compound, symmetry, case, method, remark, result, measured
KOsCl2F6, Pmmn, -, r2SCAN+rVV10, -, effective mass of holes in the c direction 9.0 m₀, -
La3IrAl3Si2, P-62m, -, r2SCAN, -, mean net atomic charge of La from Bader analysis 1.37 e; mean net atomic charge of Ir from Bader analysis -3.67 e; mean net atomic charge of Al from Bader analysis 1.05 e; mean net atomic charge of Si from Bader analysis -1.80 e, -
zinc-blende InP, F-43m, interstitial Ti, r2SCAN+rVV10 with HSE06 band edges, further charges may be stable, E(3+/2+) - E_VBM 0.51 eV; E_CBM - E(3+/2+) 0.91 eV; E(2+/+) - E_VBM 1.19 eV; E_CBM - E(2+/+) 0.23 eV, -
a-Al0.5Zr0.5O1.07N0.46/4H-SiC gate stack, -, -, r2SCAN with hybrid band edges, a learned potential made the glass, "valence band offset (VBO, barrier for holes from 4H-SiC into Al0.5Zr0.5O1.07N0.46) 1.32 eV", -
BaMnMo2O8, R-3, -, r2SCAN+U, -, electron occupation of the 2p subshell per oxygen atom 4.8; mean energy of the filled oxygen 2p states measured from the valence band edge -3.40 eV, -
Ga3Bi, Pm-3m, -, r2SCAN, -, wavelength of the reflectance dip 520 nm; reflectivity at the dip 77 %, -
Fe3Al, Fm-3m, +1.2% biaxial strain in the (111) plane, LAK, -, magnetic moment 2.03 μ_B/atom, unstrained Fe3Al (Fm-3m): saturation moment per atom = 1.3 μB
SrCl2F2, C2/m, -, r2SCAN, -, volume per atom 22.1 Å³/atom, -